DFT results

crystal & symmetry & functional & remark & result \\
\hline
amorphous Ge8S56Se36 & - & r2SCAN with HSE06's shift & a learned potential made the glass; this method failed a lab check: Tauc gap, between like materials & calculated optical band gap (Tauc) 2.02 eV \\
KCo(HCO$_{2}$)$_{3}$ & C2/c & r2SCAN+U & - & mean combined spin moment of each Co atom and the polarization it induces 3 μB \\